Computed values

Task: estimate the HSE06 result for a ruthenium substitutional on silicon (Ru$_{Si}$) in a-Si$_{2}$N$_{2}$O (arithmetic mean over sites) (remark: this method failed its lab check in oxides; a learned potential made the glass).
Answer: U_eff (q = +1) 1.66 eV, U_eff (q = 0) 1.17 eV and U_eff (q = -1) 1.50 eV